[r2SCAN+U] quadruple perovskite Fe4Cu3TbO12, at 300 kelvin: constant-volume volumetric heat capacity ρc_v = 3.17 MJ/(m³ K), cubic anharmonic force as a percentage of the harmonic force at classical thermal displacements = 14